[rev-vdW-DF2] cubic Pd3In (space group Pm-3m, no. 221): unit cell volume = 65.24 Å³, number of formula units Z = 1, volume per atom = 16.31 Å³